Formula  Symmetry  Theory  Result
CdSe  P3121  SCAN  volume of the unit cell (Z = 3) 152.4 Å³; volume per atom 25.40 Å³
KPdF3  #221  SevenNet-0 (machine-learned potential)  conventional cell volume 80.22 Å³; number of formula units Z 1
Co4SiGe  #123  PBEsol  conventional cell volume 73.60 Å³; number of formula units Z 1
Mn2NiIn3  #123  SevenNet-0 (machine-learned potential)  unit cell volume 103.6 Å³; number of atoms in the cell 6; volume per atom 17.27 Å³